DFT results

* K2PbIn2O6 (C2/m): r²SCAN net magnetic moment per f.u. 0.00 μ_B
* Ti2RuO5 (Pmn21): r2SCAN+U net magnetic moment per f.u. 0.00 μ_B
* TiCrSn2O8 (Immm): optB88-vdW+U (remark: another spin order may be lower) net magnetic moment per f.u. 2.00 μ_B
* orthorhombic PtMn5As2 (Amm2): r2SCAN+rVV10 (remark: the magnetic order is undecided) net magnetic moment per f.u. 3.66 μ_B
* cubic Au6CeSb (Fm-3m): r²SCAN net magnetic moment per f.u. 0.03 μ_B
* monoclinic Sr2TeO5 (C2/m): GGA-PBE net magnetic moment per f.u. 0.00 μ_B
* PbFCl-type NdSeF: PBEsol+U+SOC (remark: other calculations of this phase find no net moment) net magnetic moment per f.u. 2.95 μ_B
* orthorhombic ZnCdSi2As4 (P2221): HSE net magnetic moment per f.u. 0.00 μ_B
* tetragonal InZn2Y2 (P4/mbm): r²SCAN net magnetic moment per f.u. 0.00 μ_B
* AgGaTeSe (Pmm2): r²SCAN net magnetic moment per f.u. 0.00 μ_B
* monoclinic TaBiSr2O6 (P21/c): r2SCAN+rVV10 net magnetic moment per f.u. 0.00 μ_B
* Ca2Pt3O8 (R-3m): r²SCAN net magnetic moment per f.u. 0.00 μ_B